DFT results

According to Boltzmann equation in PET-MAD, on a structure that the potential relaxed and DFT didn't, orthorhombic CaLiN [No. 62] (temperature: 300) has a mean lattice thermal conductivity at 300 K by the Boltzmann equation in a learned potential of 5.68 W/(m K), a lattice thermal conductivity in its best direction at 300 K by the Boltzmann equation in a learned potential of 6.83 W/(m K), a lattice thermal conductivity in its worst direction at 300 K by the Boltzmann equation in a learned potential of 4.80 W/(m K), a ratio of the best direction's lattice thermal conductivity to the worst's at 300 K by the Boltzmann equation in a learned potential of 1.42, a mean lattice thermal conductivity with one isotope of each element at 300 K by the Boltzmann equation in a learned potential of 5.74 W/(m K) and a mean width of the phonons, as a share of their frequency, at 300 K by the Boltzmann equation in a learned potential of 2.56 %.
According to Boltzmann equation in PET-OMat, on a structure that the potential relaxed and DFT didn't, orthorhombic MgMn2O8Rh2 [No. 44] (temperature: 300, grain: 20) (remark: without scattering by spins) has a mean lattice thermal conductivity at 300 K by the Boltzmann equation in a learned potential of 13.67 W/(m K), a lattice thermal conductivity in its best direction at 300 K by the Boltzmann equation in a learned potential of 17.04 W/(m K), a lattice thermal conductivity in its worst direction at 300 K by the Boltzmann equation in a learned potential of 10.98 W/(m K), a ratio of the best direction's lattice thermal conductivity to the worst's at 300 K by the Boltzmann equation in a learned potential of 1.55, a mean lattice thermal conductivity with one isotope of each element at 300 K by the Boltzmann equation in a learned potential of 13.70 W/(m K) and a lattice thermal conductivity along a at 300 K by the Boltzmann equation in a learned potential of 17.04 W/(m K).
According to Boltzmann equation in PET-MAD, on a structure that the potential relaxed and DFT didn't, orthorhombic As3Be2PSi2 [No. 25] (temperature: 300) has a mean lattice thermal conductivity at 300 K by the Boltzmann equation in a learned potential of 101.45 W/(m K), a lattice thermal conductivity in its best direction at 300 K by the Boltzmann equation in a learned potential of 118.95 W/(m K), a lattice thermal conductivity in its worst direction at 300 K by the Boltzmann equation in a learned potential of 68.31 W/(m K), a ratio of the best direction's lattice thermal conductivity to the worst's at 300 K by the Boltzmann equation in a learned potential of 1.74, a mean lattice thermal conductivity with one isotope of each element at 300 K by the Boltzmann equation in a learned potential of 102.35 W/(m K) and a mean width of the phonons, as a share of their frequency, at 300 K by the Boltzmann equation in a learned potential of 0.27 %.
At the Boltzmann equation in PET-OMat, on a structure that the potential relaxed and DFT didn't level, tetragonal MnPd5S [No. 123] (temperature: 300) (remark: without scattering by electrons or spins; metallic, and in good metals electrons carry most of the heat; the lattice part leaves out scattering by electrons, so may be too high) shows a mean lattice thermal conductivity at 300 K by the Boltzmann equation in a learned potential of 2.42 W/(m K), a lattice thermal conductivity in its best direction at 300 K by the Boltzmann equation in a learned potential of 3.00 W/(m K), a lattice thermal conductivity in its worst direction at 300 K by the Boltzmann equation in a learned potential of 1.27 W/(m K), a ratio of the best direction's lattice thermal conductivity to the worst's at 300 K by the Boltzmann equation in a learned potential of 2.37, a mean lattice thermal conductivity with one isotope of each element at 300 K by the Boltzmann equation in a learned potential of 2.44 W/(m K) and a lattice thermal conductivity along a at 300 K by the Boltzmann equation in a learned potential of 3.00 W/(m K).
At the Boltzmann equation in PET-MAD, on a structure that the potential relaxed and DFT didn't level, cubic AgAs3Si4 [No. 215] (temperature: 300, grain: 50) shows a mean lattice thermal conductivity at 300 K by the Boltzmann equation in a learned potential of 2.18 W/(m K), a lattice thermal conductivity in its best direction at 300 K by the Boltzmann equation in a learned potential of 2.18 W/(m K), a lattice thermal conductivity in its worst direction at 300 K by the Boltzmann equation in a learned potential of 2.18 W/(m K), a ratio of the best direction's lattice thermal conductivity to the worst's at 300 K by the Boltzmann equation in a learned potential of 1.00, a mean lattice thermal conductivity with one isotope of each element at 300 K by the Boltzmann equation in a learned potential of 2.18 W/(m K) and a mean width of the phonons, as a share of their frequency, at 300 K by the Boltzmann equation in a learned potential of 2.94 %.
According to Boltzmann equation in PET-MAD, on a structure that the potential relaxed and DFT didn't, hexagonal CuSe2Ta [No. 186] (temperature: 300) has a mean lattice thermal conductivity at 300 K by the Boltzmann equation in a learned potential of 3.87 W/(m K), a lattice thermal conductivity in its best direction at 300 K by the Boltzmann equation in a learned potential of 4.51 W/(m K), a lattice thermal conductivity in its worst direction at 300 K by the Boltzmann equation in a learned potential of 2.59 W/(m K), a ratio of the best direction's lattice thermal conductivity to the worst's at 300 K by the Boltzmann equation in a learned potential of 1.74, a mean lattice thermal conductivity with one isotope of each element at 300 K by the Boltzmann equation in a learned potential of 3.89 W/(m K) and a mean width of the phonons, as a share of their frequency, at 300 K by the Boltzmann equation in a learned potential of 3.14 %.
At the Boltzmann equation in PET-OMat, on a structure that the potential relaxed and DFT didn't level, monoclinic Fe2O4Sr [No. 4] (temperature: 300) shows a mean lattice thermal conductivity at 300 K by the Boltzmann equation in a learned potential of 1.34 W/(m K), a lattice thermal conductivity in its best direction at 300 K by the Boltzmann equation in a learned potential of 1.54 W/(m K), a lattice thermal conductivity in its worst direction at 300 K by the Boltzmann equation in a learned potential of 1.14 W/(m K), a ratio of the best direction's lattice thermal conductivity to the worst's at 300 K by the Boltzmann equation in a learned potential of 1.36, a mean lattice thermal conductivity with one isotope of each element at 300 K by the Boltzmann equation in a learned potential of 1.34 W/(m K) and a mean width of the phonons, as a share of their frequency, at 300 K by the Boltzmann equation in a learned potential of 4.23 %.
According to Boltzmann equation in PET-MAD, on a structure that the potential relaxed and DFT didn't, orthorhombic Mg3O8Zn5 [No. 26] (temperature: 300) has a mean lattice thermal conductivity at 300 K by the Boltzmann equation in a learned potential of 24.00 W/(m K), a lattice thermal conductivity in its best direction at 300 K by the Boltzmann equation in a learned potential of 29.06 W/(m K), a lattice thermal conductivity in its worst direction at 300 K by the Boltzmann equation in a learned potential of 14.08 W/(m K), a mean lattice thermal conductivity with one isotope of each element at 300 K by the Boltzmann equation in a learned potential of 26.18 W/(m K), a mean width of the phonons, as a share of their frequency, at 300 K by the Boltzmann equation in a learned potential of 0.65 % and a share of the heat-carrying phonons' scattering that is by four-phonon collisions at 300 K by the Boltzmann equation in a learned potential of 8.9 %.